First-principles data

Task: estimate the r2SCAN result for YV5Co3 (space group P3m1, #156).
Answer: volume of the conventional unit cell 266.8 Å³, number of formula units Z 2 and volume per atom 14.82 Å³

Q: What does PET-OMAD-S (machine-learned potential) give for SrMg2PtIn (space group I4mm, #107)?
A: The unit cell volume is 242.1 Å³ and the number of atoms in the cell is 10.

Task: estimate the TM result for HfTiMoPd (space group P4mm, #99).
Answer: cell volume V 66.75 Å³ and number of formula units Z 1

Task: estimate the r2SCAN result for garnet-type La3Lu2Ga3O12.
Answer: conventional cell volume 2219 Å³, number of atoms in the cell 160 and volume per atom 13.87 Å³

Q: What does r²SCAN+rVV10 give for BaHgS2 (space group Pmc21, #26)?
A: The unit cell volume (16 atoms) is 444.5 Å³.

Task: estimate the r2SCAN result for ThFeAl4 (space group Pmma, #51).
Answer: cell volume V (Z = 2) 212.6 Å³ and volume per atom 17.72 Å³

Task: estimate the PET-OMat-S (machine-learned potential) result for SrSnS2 (space group R-3m).
Answer: unit-cell volume (hexagonal axes, 12 atoms) 322.3 Å³

Q: What does MACE-MPA-0 (machine-learned potential) give for Ba3EuTi4O10 (space group I4/mmm, #139)?
A: The unit cell volume (Z = 2) is 531.2 Å³.

Q: What does r²SCAN+rVV10 give for TlPb2BiO4 (space group Cmm2, #35)?
A: The conventional cell volume is 317.9 Å³, the number of formula units Z is 2 and the volume per atom is 19.87 Å³.

Task: estimate the LAK result for HgCdSBr (space group Cmmm).
Answer: unit-cell volume (Z = 8) 953.0 Å³ and volume per atom 29.78 Å³

Task: estimate the r2SCAN result for Si (space group P43212).
Answer: unit-cell volume (12 atoms) 220.4 Å³

Task: estimate the PBEsol result for Si2CGe (space group P63mc, #186).
Answer: unit cell volume (8 atoms) 121.2 Å³

Q: What does PET-MAD-S 1.6 (machine-learned potential) give for BiGa2N3 (space group Cm)?
A: The unit cell volume is 329.4 Å³, the number of formula units Z is 4 and the volume per atom is 13.72 Å³.

Task: estimate the r²SCAN+D3(BJ) result for Sn5S3Se7 (space group P3m1, #156).
Answer: volume of the conventional unit cell 378.9 Å³ and number of formula units Z 1

Task: estimate the r²SCAN+SOC result for IrAl (space group P4/mmm, #123).
Answer: cell volume V 26.81 Å³ and number of atoms in the cell 2

Q: What does r2SCAN give for HgNb3S6 (space group P-6m2, #187)?
A: The volume of the unit cell is 210.2 Å³, the number of formula units Z is 1 and the volume per atom is 21.02 Å³.